Simulation summary

formula & space group & theory & result \\
\hline
Al₄Ge₂La₃ & P6̄2m, no. 189 & SCAN+rVV10 & volume of the unit cell (9 atoms) 204.1 Å³ \\
Ag₄MoTe₄ & I4̄2m, no. 121 & PET-OMat-S (machine-learned potential) & volume of the unit cell 544.5 Å³; number of atoms in the cell 18 \\